{"compound": "AlTiS3", "space_group": "P-1", "method": "r2SCAN+rVV10", "conventional cell volume [Å³]": 386.2, "number of formula units Z": 4}
{"compound": "CsNa2MnO4", "space_group": "I-42m", "method": "r2SCAN+U", "conventional cell volume [Å³]": 264.0, "number of atoms in the cell": 16}
{"compound": "trigonal tellurium", "space_group": "P3₂21, #154", "method": "PET-MAD-S 1.6 (machine-learned potential)", "remark": "doubtful: it relaxed to a cell whose proportions differ from the given one's by over 8%", "conventional cell volume (3 atoms) [Å³]": 109.5}
{"compound": "SnSb₂O₆", "space_group": "C2/c, #15", "method": "DFT (PBEsol)", "conventional cell volume [Å³]": 462.4, "number of formula units Z": 4, "volume per atom [Å³]": 12.84}
{"compound": "c-boron arsenide", "method": "PET-OMat-S+D3(BJ) (machine-learned potential)", "conventional cell volume (Z = 4) [Å³]": 108.7, "volume per atom [Å³]": 13.58}
{"compound": "L12 NiPt₃", "method": "DFT (PBE)", "conventional cell volume (4 atoms) [Å³]": 58.15}
{"compound": "La3SnO2", "space_group": "I4/mmm", "method": "r2SCAN+rVV10", "conventional cell volume (12 atoms) [Å³]": 281.6, "volume per atom [Å³]": 23.47}
{"compound": "TiTe₅", "space_group": "Cmcm, #63", "method": "optB86b-vdW", "conventional cell volume (Z = 4) [Å³]": 753.8, "volume per atom [Å³]": 31.41}
{"compound": "Cd3MgO", "space_group": "Pm-3m", "method": "r2SCAN+rVV10", "conventional cell volume (Z = 1) [Å³]": 98.59}
{"compound": "Li₂MgZn₂Sn₂S₈", "space_group": "P4̄, #81", "method": "DFT (r2SCAN)", "conventional cell volume (15 atoms) [Å³]": 333.6}
{"compound": "TiAlC₂", "space_group": "P4/mmm, #123", "method": "DFT (PBEsol)", "conventional cell volume [Å³]": 39.29, "number of formula units Z": 1}
{"compound": "WReCo₂P₂", "space_group": "Pmn2₁, #31", "method": "DFT (PBE)", "conventional cell volume [Å³]": 145.4, "number of formula units Z": 2, "volume per atom [Å³]": 12.12}
{"compound": "AlInGa2P4", "space_group": "I-42m", "method": "DFT (PBE)", "conventional cell volume [Å³]": 354.9, "number of formula units Z": 2}
{"compound": "MgHg₄SSe₄", "space_group": "R3m, #160", "method": "PET-OMat-S (machine-learned potential)", "conventional cell volume (hexagonal axes, 30 atoms) [Å³]": 876.9, "volume per atom [Å³]": 29.23}
{"compound": "La3ZrN4", "space_group": "P2/c", "method": "DFT (r2SCAN)", "conventional cell volume [Å³]": 264.8, "number of atoms in the cell": 16}
{"compound": "Li₅NCl₂", "space_group": "R3̄m, #166", "method": "r2SCANh", "conventional cell volume (hexagonal axes, 24 atoms) [Å³]": 322.6}